DFT results

Calculations on HoRuSi (Pnma) with r²SCAN yield a C11 of 237 GPa, a C12 of 97.0 GPa, a C13 of 96.8 GPa, a C22 of 215 GPa, a C23 of 135 GPa and a C33 of 187 GPa.

With r²SCAN, we obtain for ZrBi (Cmcm) a C11 of 121 GPa, a C12 of 53.0 GPa, a C13 of 72.8 GPa, a C22 of 171 GPa, a C23 of 40.8 GPa and a C33 of 182 GPa.

With r2SCAN+rVV10, we obtain for SiTe (C2) a C46 of 2.6 GPa.

Calculations on Ta₄W₃Rh (Pmmm) with r²SCAN yield a C44 of 132 GPa, a C55 of 87.2 GPa and a C66 of 92.6 GPa.

With r²SCAN, we obtain for ErMoB₄ (Pbam) a C11 of 500 GPa, a C12 of 93.0 GPa, a C13 of 102 GPa, a C22 of 495 GPa, a C23 of 112 GPa and a C33 of 432 GPa.

Calculations on CsLi₂Br₃ (Immm) with r2SCAN+rVV10 yield a C44 of 5.9 GPa, a C55 of 11.0 GPa and a C66 of 22.1 GPa.

Calculations on Cs₂RbLuF₆ (Fm3̄m) with r²SCAN yield a C11 of 74.8 GPa, a C12 of 12.6 GPa and a C44 of 6.5 GPa.

Calculations on SmIr₃B₂ (P6/mmm) with r²SCAN yield a C11 of 474 GPa, a C12 of 127 GPa, a C13 of 211 GPa, a C33 of 303 GPa and a C44 of 135 GPa.

With r2SCAN+U, we obtain for Fe₂ZrF₈ (C2/m) a C46 of 1.0 GPa.

Calculations on Ca₆AuGa₅ (Cmmm) with r²SCAN yield a C11 of 85.8 GPa, a C12 of 9.4 GPa, a C13 of 38.8 GPa, a C22 of 88.4 GPa, a C23 of 33.9 GPa and a C33 of 59.8 GPa.

With r2SCAN+rVV10, we obtain for La₆BiSb₂As₃ (C2/m) a C44 of 62.2 GPa, a C55 of 31.3 GPa, a C66 of 28.1 GPa, a C15 of 15.3 GPa, a C25 of -8.7 GPa and a C35 of -8.0 GPa.

With r²SCAN, we obtain for PtVO₄ (I4₁md) a C11 of 496 GPa, a C12 of 45.3 GPa, a C13 of 200 GPa, a C33 of 514 GPa, a C44 of 120 GPa and a C66 of 34.8 GPa.

Calculations on CoFe₅(PO₄)₆ (R3) with r2SCAN+U yield a C11 of 258 GPa, a C12 of 137 GPa, a C13 of 102 GPa, a C33 of 215 GPa, a C44 of 43.4 GPa and a C14 of 0.8 GPa.

With r²SCAN, we obtain for Ba₂Hg₃Pd₇O₁₄ (C2/m) a C11 of 139 GPa, a C12 of 64.3 GPa, a C13 of 93.0 GPa, a C22 of 114 GPa, a C23 of 102 GPa and a C33 of 261 GPa.

With r2SCAN+rVV10, we obtain for C9H10AgNO3 (P21) a C44 of 8.1 GPa, a C55 of 3.5 GPa, a C66 of 7.2 GPa, a C15 of 3.8 GPa, a C25 of 0.9 GPa and a C35 of 0.6 GPa.

With r²SCAN, we obtain for PrRu4P12 (Im-3) a C11 of 319 GPa, a C12 of 102 GPa and a C44 of 113 GPa.